Computed values

crystal  symmetry  method  remark  result
CdMg2O3  P2/m  r2SCAN-L  -  onset of strong absorption (10 per μm) 3.615 eV; reflectance at 589 nm 11.67 %; refractive index at 589 nm 2.038; extinction coefficient at 589 nm 0.001; refractive index at 193 nm 1.927; extinction coefficient at 193 nm 0.713
MgGa2Te4  R-3m  r2SCAN+rVV10  -  gap slope with pressure 65.6 meV/GPa; calculated gap slope with log volume -1.84 eV; calculated least direct gap slope with log volume -1.80 eV; hydrostatic bulk modulus 28.1 GPa
melt-quenched amorphous Zr0.87Ti0.13O2  -  r2SCAN+rVV10  a learned potential made the glass  harmonic heat capacity (100 K) 0.179 J/(g K); harmonic heat capacity (150 K) 0.287 J/(g K); harmonic heat capacity (200 K) 0.372 J/(g K); harmonic heat capacity (250 K) 0.434 J/(g K); harmonic heat capacity (300 K) 0.479 J/(g K); harmonic heat capacity (400 K) 0.536 J/(g K)
V2C  P-3m1  r2SCAN meta-GGA  -  interband ε2 (3 eV) 17; interband ε2 (5 eV) 7.7